Simulation summary

Task: estimate the DFT-PBEsol result for HgSiS (Pmn21).
Answer: volume 21 Å^3/atom

Q: What does DFT-r2SCAN give for La2PtCu5 (Cmcm)?
A: The volume is 18 Å^3/atom.